DFT results

r2SCAN+rVV10 run on K6InTe4Cl (#186) finished: effective mass of electrons = 0.40 m_0
r2SCAN+rVV10 run on Rb2YGaCl6 (#148) finished: energy above hull (E_hull) = 82 meV/atom, cohesive energy = 3.87 eV atom⁻¹, density = 2.91 g/cm³
r2SCAN shifted to the HSE06 gap run on Sr2AgIrO6 (#2) finished: calculated absorption onset energy minus bandgap = 0.19 eV, direct absorption edge (α = 10 μm⁻¹) = 1.63 eV, direct optical absorption coefficient α at λ = 589 nm = 52 per μm, ideal solar cell efficiency η (thickness L = 0.5 μm, direct absorption) = 25.9 %
SCAN run on Ag2AlBiO4 (#10) (remark: doubtful) finished: hole effective mass m_h* harmonically averaged over directions = 0.831 m_0
HSE06 run on Bi in place of Si at the interface of CoSi2(001) on Si(001), sevenfold, 1.69×10¹⁴ per cm² (remark: an idealized interface; the same calculation in r2SCAN failed its lab check) finished: n-type Schottky barrier height = 0.19 eV, Schottky barrier height to p-type material, φ_Bp = 0.96 eV
HSE06 run on Fr2ZrW3O12 (C2), Nb on W's site, site 2b at 0 0.48 0.5 finished: transition level ε(3+/2+) measured from the VBM = 0.90 eV, transition level ε(3+/2+) measured down from the CBM = 3.49 eV
HSE06+SOC run on CuScS2 (#156) finished: σ_a/τ (undoped, 900 K) = 0.00013 ×10¹⁸ per Ω m s, undoped conductivity σ along lattice vector c divided by scattering time τ at 900 K = 0.00012 ×10¹⁸ per Ω m s
r2SCAN run on ScRh2Cu (#123) finished: magnetic moment = 0.1 Bohr magnetons per atom